| Compound | Symmetry | Case | Functional | Remark | Surface energy [J/m2] |
|---|---|---|---|---|---|
| Cu2Al | I41/amd | (001) surface, 22.2 Å film | vdW-DF3-opt1 | doubtful: it includes the strain energy of another functional's geometry | 1.63 |
| MgThSe3 | No. 63 | (001) face | r²SCAN | - | 0.64 |
| SnS | No. 87 | (100) face, 16.6 Å film | HISS | doubtful: it includes the strain energy of another functional's geometry | 0.06 |
| GaVO2 | R-3m | (01-15) surface, ending in half a plane of Ga over O | r²SCAN | - | 1.09 |
| Zr24GeO47 | P1 | (001) surface | r²SCAN | - | 1.45 |
| Mg2MnTi3S8 | No. 166 | (0001) face, top layer a half-occupied layer of Mn, then Mg | r²SCAN | - | 0.45 |
| Ruddlesden–Popper Sr3Ru2O7 | No. 68 | (010) face, top layer O, then Sr | r²SCAN | - | 0.70 |
| Zr5Si4 | No. 14 | (100) face | r²SCAN | - | 1.72 |
| cubic perovskite SrCoO3 | No. 221 | (221) face | r²SCAN | - | 1.01 |
| Ni5O4(AsO4)2 | No. 12 | (010) face, top layer Ni2O4, then NiO4As2 | r²SCAN | - | 1.39 |
| cubic Laves phase NdPt2 | - | (100) face, top layer a half-occupied layer of Nd, then 2 Pt | r²SCAN | - | 1.45 |
| Ca2B2O5 | No. 19 | (001) face, top layer O, then Ca | r²SCAN | - | 1.14 |
| FeVO4-IV | - | (11-1) face | r²SCAN+U | - | 0.79 |
| NO2 | No. 1 | (111) face | r²SCAN+rVV10 | may be polar | 0.28 |
| TaPt8 | No. 139 | (110) face, 11.8 Å film | BEEF-vdW | doubtful: it includes the strain energy of another functional's geometry | 1.69 |
| NbNi4IrCuTe2 | I-4m2 | (001) surface, no spin | r²SCAN | - | 0.29 |
| Ti2FeRu4RhB2 | No. 127 | (100) face | r²SCAN | - | 2.59 |
| NaErTi2O6 | No. 31 | (110) face | r²SCAN | - | 1.31 |
| Re4Os4Ge3Si10 | No. 15 | (101) face | r²SCAN | may be polar | 2.23 |
| LiNiOF | Pmc21 | (010) surface | r²SCAN+U | - | 0.84 |
| Ta3Sb | Pm-3n | (210) surface | r²SCAN | - | 2.27 |
| Ta4NiAl | No. 125 | (100) face, no spin | r²SCAN | - | 2.91 |
| Zr4V3CrAs4 | No. 11 | (101) face | r²SCAN | - | 1.88 |
| Ni4Pd3Cu | No. 99 | (103) face | r²SCAN | - | 1.82 |